Calculations on YAuIn2 in Cmcm with DFT (r2SCAN) yield a cell volume of 366.2 Å³, a number of atoms in the cell of 16 and a volume per atom of 22.89 Å³.
Calculations on FrRbSnO3 in C2/c with DFT (r2SCAN) yield a cell volume of 510.5 Å³ and a number of formula units Z of 4.